Computed values

With r²SCAN+rVV10, we obtain for Rb2ZnGeSe4 (I-42m) a per-axis rms displacement of Rb atoms from equilibrium at 0 K of 0.052 angstrom, a per-axis rms displacement of Zn atoms from equilibrium at 0 K of 0.051 angstrom, a per-axis rms displacement of Ge atoms from equilibrium at 0 K of 0.043 angstrom and a per-axis rms displacement of Se atoms from equilibrium at 0 K of 0.046 angstrom.
With r2SCAN, we obtain for KHoP4O12 (110) (C2/c, no. 15) (top layer O, then Ho) an E_surf of 0.6 J/m^2.
Calculations on CoRh2InB (P4/mmm, no. 123) with r2SCAN yield an average QTAIM charge of Co of 0.25 e, an average QTAIM charge of Rh of -0.42 e, an average QTAIM charge of In of 0.76 e and an average QTAIM charge of B of -0.16 e.
With r²SCAN + spin-orbit coupling, we obtain for TlYGeS4 (P2_1/m, no. 11) a hole-band spin splitting of 0.00 meV, a VB spin-splitting coefficient α of 0.00 eV Å, a conduction band spin-splitting energy of 0.00 meV and a conduction band spin splitting parameter αc of 0.00 eV Å.